Simulation summary

W5V7 in Cmmm, no. 65 was studied in GGA-PBEsol, where its unit-cell volume equals 337.8 Å³, its number of formula units Z equals 2 and its volume per atom equals 14.08 Å³.
MnCdS2 in R3m, no. 160 was studied in r²SCAN, where its volume of the conventional unit cell (hexagonal axes) equals 281.0 Å³, its number of atoms in the cell equals 12 and its volume per atom equals 23.42 Å³.